Simulation summary

| Crystal | Symmetry | Method | Remark | Intrinsic Seebeck coefficient at room temperature with DOS scattering [uV/K] | Intrinsic Seebeck coefficient at 600 K with DOS scattering [uV/K] | Intrinsic Seebeck coefficient at 900 K with DOS scattering [uV/K] |
|---|---|---|---|---|---|---|
| NbP | No. 109 | r2SCAN + spin-orbit coupling | The undoped crystal's own electrons and holes change the coefficient by 10 μV/K or more up to 10²⁰ per cm³ at 300 K, up to 10²⁰ at 600 K and up to 10²¹ at 900 K, and the second set's often at heavier doping and lower temperature too. Those values, of which some even have their sign reversed, hang on the overlap, and on giving electrons and holes the same relaxation time. r2SCAN can close a real gap. HSE06 gives these bands no gap | 9 | 9 | 6 |